compound, space group, functional, result
thallium cadmium iodide Tl₄CdI₆, P4/mnc, LDA, cell volume V 731.5 Å³; number of atoms in the cell 22
Rb2CuF6, I4/mmm, PBE, cell volume V 328.7 Å³; number of formula units Z 2; volume per atom 18.26 Å³
MgAg2, C2/m, PET-OMAD-S (machine-learned potential), cell volume V (Z = 4) 208.5 Å³; volume per atom 17.37 Å³
zinc-blende aluminum arsenide, F4̄3m, r2SCAN+D4, cell volume V (8 atoms) 181.1 Å³; volume per atom 22.64 Å³
BaOsFeO6, P312, PET-OMat-S (machine-learned potential), cell volume V (9 atoms) 139.2 Å³; volume per atom 15.47 Å³
vanadium iron antimonide VFeSb, F4̄3m, r2SCAN, cell volume V 190.3 Å³; number of formula units Z 4; volume per atom 15.86 Å³
copper molybdate (CuMoO₄), I4̄, r2SCAN+U, cell volume V (12 atoms) 189.8 Å³; volume per atom 15.82 Å³
Cr₃Pd₅Cu₄ intermetallic, Pmmn, PBE, cell volume V (24 atoms) 338.4 Å³
HgZn₃SeTe₃, Amm2, HSE06, cell volume V 464.8 Å³; number of formula units Z 2
Pb₄Cd₃TeS₂Se₄, Cm, r2SCAN, cell volume V (28 atoms) 765.9 Å³; volume per atom 27.35 Å³
potassium sodium sulfide KNaS, Pnma, r2SCAN, cell volume V (12 atoms) 299.2 Å³; volume per atom 24.93 Å³
sphalerite-type copper(I) fluoride, -, r2SCAN, cell volume V (Z = 4) 109.2 Å³
lithium barium gallium selenide LiBa₄Ga₅Se₁₂, P4̄2₁c, revPBE+D3, cell volume V (Z = 2) 1188 Å³; volume per atom 26.99 Å³
potassium palladium hydride K₂PdH₆, Fm3̄m, r2SCAN+rVV10, cell volume V 522.4 Å³; number of atoms in the cell 36; volume per atom 14.51 Å³
zirconium nickel copper silicide ZrNiCuSi₂, I4̄m2, r2SCAN, cell volume V (Z = 2) 138.6 Å³; volume per atom 13.86 Å³
Mg₂Hg₂SeTe₃, P3m1, PBEsol, cell volume V 260.0 Å³; number of formula units Z 1
Ca2CdSnS4, I4/mmm, vdW-DF-cx, cell volume V 356.5 Å³; number of formula units Z 2
NaSr₂Nb₄Zn₁₂ intermetallic, R3m, r2SCAN+rVV10, "cell volume V (hexagonal axes, Z = 3) 1109 Å³"
Ni₂SeTe₂, P1̄, PBEsol, cell volume V (10 atoms) 196.2 Å³
CdZn4Se3Te2, R3m, N12, cell volume V (hexagonal axes) 776.1 Å³; number of formula units Z 3; volume per atom 25.87 Å³
Mn2CuGa, I4/mmm, r2SCAN, cell volume V (Z = 2) 109.4 Å³
scandium gallium aluminum phosphide Sc₂GaAl₃P₆, P31m, HSE06, cell volume V (12 atoms) 268.3 Å³
potassium cerium telluride KCeTe₄, P4/nbm, r2SCAN+rVV10, cell volume V 419.8 Å³; number of atoms in the cell 12; volume per atom 34.98 Å³
Mg₄SSeTe₂, Pm, PET-OMat-S (machine-learned potential), cell volume V 234.9 Å³; number of formula units Z 1